First-principles data

1. Br1 Ce1 N1 (P4/nmm, No. 129): r2SCAN+rVV10 field gradient Vzz (Br) -4.00 ×10²¹ V/m², field gradient's asymmetry (Br) 0.00, quadrupole coupling size (Br) 29.8 MHz, highest NQR line (Br) 14.9 MHz
2. In2Hf3Se6 (C2/m): r2SCAN+rVV10 field gradient Vzz (In) -2.86 ×10²¹ V/m², field gradient's asymmetry (In) 0.07, quadrupole coupling size (In) 53.5 MHz, highest NQR line (In) 8.91 MHz
3. Ag1 K2 S4 Ta1 (Fddd, No. 70): r2SCAN+rVV10 field gradient Vzz (K) 0.79 ×10²¹ V/m², field gradient's asymmetry (K) 0.61, quadrupole coupling size (K) 1.15 MHz, highest NQR line (K) 0.608 MHz, field gradient Vzz (Ag) -5.20 ×10²¹ V/m², field gradient's asymmetry (Ag) 0.20
4. Fe1 H6 Li3 Na1 (R$\bar{3}$m, No. 166): r2SCAN meta-GGA field gradient Vzz (Na) -2.67 ×10²¹ V/m², field gradient's asymmetry (Na) 0.00, quadrupole coupling size (Na) 6.70 MHz, highest NQR line (Na) 3.35 MHz, field gradient Vzz (Li) -0.35 ×10²¹ V/m², field gradient's asymmetry (Li) 0.27
5. As1 Cu1 Nb2 (P2$_{1}$/m, No. 11): r2SCAN meta-GGA field gradient Vzz (Cu) 2.36 ×10²¹ V/m², field gradient's asymmetry (Cu) 0.60, quadrupole coupling size (Cu) 12.5 MHz, highest NQR line (Cu) 6.64 MHz, field gradient Vzz (As) 1.54 ×10²¹ V/m², field gradient's asymmetry (As) 0.79
6. LaCoRhGa2 (P21/m): r2SCAN meta-GGA field gradient Vzz (La) -4.94 ×10²¹ V/m², field gradient's asymmetry (La) 0.64, quadrupole coupling size (La) 24.6 MHz, highest NQR line (La) 5.05 MHz, field gradient Vzz (Co) -5.01 ×10²¹ V/m², field gradient's asymmetry (Co) 0.07
7. Ge2 Ni2 Zn1 (P$\bar{3}$m1, No. 164): r2SCAN meta-GGA field gradient Vzz (Ni) 2.73 ×10²¹ V/m², field gradient's asymmetry (Ni) 0.00, quadrupole coupling size (Ni) 10.7 MHz, highest NQR line (Ni) 5.35 MHz, field gradient Vzz (Zn) 8.40 ×10²¹ V/m², field gradient's asymmetry (Zn) 0.00
8. Hg1 Ru1 Th1 (Cmcm, No. 63): r2SCAN meta-GGA field gradient Vzz (Ru) -13.1 ×10²¹ V/m², field gradient's asymmetry (Ru) 0.28
9. Ag1 Rb1 S4 (P2$_{1}$2$_{1}$2$_{1}$, No. 19): r2SCAN+rVV10 field gradient Vzz (Rb) -2.88 ×10²¹ V/m², field gradient's asymmetry (Rb) 0.64, quadrupole coupling size (Rb) 9.29 MHz, highest NQR line (Rb) 4.95 MHz, field gradient Vzz (Ag) -6.43 ×10²¹ V/m², field gradient's asymmetry (Ag) 0.65
10. Ag1 F6 Ga1 Tl2 (Fm$\bar{3}$m, No. 225): r2SCAN meta-GGA field gradient Vzz (Tl) 0.00 ×10²¹ V/m², field gradient Vzz (Ag) 0.00 ×10²¹ V/m², field gradient Vzz (Ga) 0.00 ×10²¹ V/m², field gradient Vzz (F) 9.59 ×10²¹ V/m², field gradient's asymmetry (F) 0.00
11. Y2Ir3PdGe4 (P-4m2): r2SCAN meta-GGA field gradient Vzz (Y) 4.04 ×10²¹ V/m², field gradient's asymmetry (Y) 0.29, field gradient Vzz (Pd) 3.93 ×10²¹ V/m², field gradient's asymmetry (Pd) 0.00, quadrupole coupling size (Pd) 62.7 MHz, highest NQR line (Pd) 18.8 MHz
12. Cu2 Pd1 Zn4 (I4/mmm, No. 139): r2SCAN meta-GGA field gradient Vzz (Pd) 5.31 ×10²¹ V/m², field gradient's asymmetry (Pd) 0.00, quadrupole coupling size (Pd) 84.7 MHz, highest NQR line (Pd) 25.4 MHz, field gradient Vzz (Cu) 1.90 ×10²¹ V/m², field gradient's asymmetry (Cu) 0.14
13. Co3 Cr2 Zn1 (P4/mmm, No. 123): r2SCAN meta-GGA field gradient Vzz (Cr) 0.48 ×10²¹ V/m², field gradient's asymmetry (Cr) 0.00, quadrupole coupling size (Cr) 1.74 MHz, highest NQR line (Cr) 0.868 MHz, field gradient Vzz (Zn) -2.44 ×10²¹ V/m², field gradient's asymmetry (Zn) 0.00
14. Hf3RhC (Cmcm): r2SCAN meta-GGA field gradient Vzz (Rh) 9.07 ×10²¹ V/m², field gradient's asymmetry (Rh) 0.40, field gradient Vzz (C) 0.27 ×10²¹ V/m², field gradient's asymmetry (C) 0.68
15. Al1 Sr2 Te5 Y1 (Cmc2$_{1}$, No. 36): r2SCAN+rVV10 field gradient Vzz (Y) -1.12 ×10²¹ V/m², field gradient's asymmetry (Y) 0.49, field gradient Vzz (Al) -1.29 ×10²¹ V/m², field gradient's asymmetry (Al) 0.49, quadrupole coupling size (Al) 4.57 MHz, highest NQR line (Al) 1.31 MHz
16. Br7 Na3 Th1 (Cm, No. 8): r2SCAN+rVV10 field gradient Vzz (Th) 4.70 ×10²¹ V/m², field gradient's asymmetry (Th) 0.13, quadrupole coupling size (Th) 353 MHz, highest NQR line (Th) 106 MHz
17. Zr2CoZn (P4/mmm): r2SCAN meta-GGA field gradient Vzz (Zr) -0.46 ×10²¹ V/m², field gradient's asymmetry (Zr) 0.00, quadrupole coupling size (Zr) 1.94 MHz, highest NQR line (Zr) 0.581 MHz, field gradient Vzz (Co) -1.75 ×10²¹ V/m², field gradient's asymmetry (Co) 0.00
18. Cr3 Fe1 Zr2 (Amm2, No. 38): r2SCAN meta-GGA field gradient Vzz (Fe) 3.82 ×10²¹ V/m², field gradient's asymmetry (Fe) 0.90
19. rubidium manganate(VI) (Pnma, No. 62): r2SCAN+U field gradient Vzz (Mn) 9.85 ×10²¹ V/m², field gradient's asymmetry (Mn) 0.02, quadrupole coupling size (Mn) 78.6 MHz, highest NQR line (Mn) 23.6 MHz
20. Au3 Ba2 In1 Sn4 (P$\bar{4}$m2, No. 115): r2SCAN meta-GGA field gradient Vzz (Ba) 4.49 ×10²¹ V/m², field gradient's asymmetry (Ba) 0.62, quadrupole coupling size (Ba) 25.6 MHz, highest NQR line (Ba) 13.6 MHz, field gradient Vzz (In) -10.2 ×10²¹ V/m², field gradient's asymmetry (In) 0.00
21. C$_{18}$H$_{16}$B$_{2}$F$_{8}$N$_{4}$ (P$\bar{1}$, No. 2): r2SCAN+rVV10 field gradient Vzz (B) -0.167 ×10²¹ V/m², field gradient's asymmetry (B) 0.73, quadrupole coupling size (B) 0.164 MHz, highest NQR line (B) 0.089 MHz
22. Co1 Si1 Y1 (P4/nmm, No. 129): r2SCAN meta-GGA field gradient Vzz (Y) 0.99 ×10²¹ V/m², field gradient's asymmetry (Y) 0.19, field gradient Vzz (Co) 3.20 ×10²¹ V/m², field gradient's asymmetry (Co) 0.77, quadrupole coupling size (Co) 32.5 MHz, highest NQR line (Co) 6.53 MHz
23. Pb2 Rh3 Se2 (R$\bar{3}$m, No. 166): r2SCAN meta-GGA field gradient Vzz (Rh) -1.75 ×10²¹ V/m², field gradient's asymmetry (Rh) 0.07, field gradient Vzz (Se) -4.86 ×10²¹ V/m², field gradient's asymmetry (Se) 0.00
24. Br4 Cl2 Ni1 Rb2 (I4/mmm, No. 139): r2SCAN+U+rVV10 field gradient Vzz (Rb) 0.40 ×10²¹ V/m², field gradient's asymmetry (Rb) 0.00, quadrupole coupling size (Rb) 1.30 MHz, highest NQR line (Rb) 0.651 MHz, field gradient Vzz (Ni) 0.50 ×10²¹ V/m², field gradient's asymmetry (Ni) 0.00
25. Ga1 In4 Rh1 Y1 (P4/mmm, No. 123): r2SCAN meta-GGA field gradient Vzz (Ga) 4.60 ×10²¹ V/m², field gradient's asymmetry (Ga) 0.00, quadrupole coupling size (Ga) 19.0 MHz, highest NQR line (Ga) 9.52 MHz
26. C$_{18}$H$_{26}$CuN$_{4}$O$_{4}$S$_{2}$ (P$\bar{1}$, No. 2): r2SCAN+rVV10 field gradient Vzz (Cu) -9.17 ×10²¹ V/m², field gradient's asymmetry (Cu) 0.15, quadrupole coupling size (Cu) 48.8 MHz, highest NQR line (Cu) 24.5 MHz, field gradient Vzz (S) 0.97 ×10²¹ V/m², field gradient's asymmetry (S) 0.59
27. Ag1 Cs2 Se4 V1 (Fddd, No. 70): r2SCAN+rVV10 field gradient Vzz (V) 1.61 ×10²¹ V/m², field gradient's asymmetry (V) 0.45, quadrupole coupling size (V) 2.02 MHz, highest NQR line (V) 0.424 MHz, field gradient Vzz (Se) -8.73 ×10²¹ V/m², field gradient's asymmetry (Se) 0.83
28. C5 Fe2 U3 (I4/mmm, No. 139): r2SCAN meta-GGA field gradient Vzz (Fe) -0.25 ×10²¹ V/m², field gradient's asymmetry (Fe) 0.00
29. CsK2InBr6 (R3): r2SCAN+rVV10 field gradient Vzz (Cs) 3.93 ×10²¹ V/m², field gradient's asymmetry (Cs) 0.00, quadrupole coupling size (Cs) 0.326 MHz, highest NQR line (Cs) 0.070 MHz, field gradient Vzz (In) -0.40 ×10²¹ V/m², field gradient's asymmetry (In) 0.00
30. Ca2Rh2As (Fdd2): r2SCAN meta-GGA field gradient Vzz (As) -7.44 ×10²¹ V/m², field gradient's asymmetry (As) 0.57, quadrupole coupling size (As) 55.9 MHz, highest NQR line (As) 29.5 MHz
31. As6 Ba5 In2 (Pbam, No. 55): r2SCAN+rVV10 field gradient Vzz (In) 12.2 ×10²¹ V/m², field gradient's asymmetry (In) 0.01, quadrupole coupling size (In) 228 MHz, highest NQR line (In) 38.0 MHz
32. Cd3(CO3)(SeO3)(OH)2 (Pnma): r2SCAN+rVV10 field gradient Vzz (H) 4.36 ×10²¹ V/m², field gradient's asymmetry (H) 0.01, quadrupole coupling size (H) 0.302 MHz, highest NQR line (H) 0.227 MHz, field gradient Vzz (C) 3.02 ×10²¹ V/m², field gradient's asymmetry (C) 0.12